C8H4Br6 in P2_1/c / HSE06 / calculated band gap: 4.10 eV
In2SnSbTe4 in P2/m / r2SCAN+rVV10 / electrons per atom (filled shells, Te 5p): 4.2 / band centre from the Fermi level (filled shells, Te 5p): -3.19 eV